reidite (ZrSiO4), vacancy on the Zr sublattice (V(Zr)) by r2SCAN with HSE06 band edges => emission FWHM at 300 K for electron capture in charge state -3 0.80 eV
alpha-quartz SiO2 (P3221), As on O's site by r2SCAN with HSE06 band edges (remark: further charges may be stable) => emission linewidth at 300 K for hole capture by the -1 charge state 0.71 eV
GaAs (gallium arsenide), Bi incorporated on the Ga sublattice (Bi(Ga)) by r2SCAN with HSE06 band edges (remark: further charges may be stable) => emission linewidth at 300 K for hole capture by the 0 charge state 0.24 eV
rhombohedral Al4C3, vacancy on the C sublattice (V(C)), 6c site (0, 0, 0.22) by r2SCAN with HSE06 band edges (remark: further charges may be stable) => emission linewidth at 300 K for hole capture by the +1 charge state 0.40 eV
Sc6WO12 (scandium tungsten oxide) (R-3, no. 148), Mn incorporated on the Sc sublattice (Mn(Sc)) by r2SCAN with HSE06 band edges (remark: further charges may be stable) => emission FWHM at 300 K for electron capture in charge state +1 0.73 eV
Mg3WO6 (R-3), Cl on O's site, site 18f at 0.02 0.2 0.4 by r2SCAN with HSE06 band edges (remark: further charges may be stable) => emission linewidth at 300 K for hole capture by the 0 charge state 0.70 eV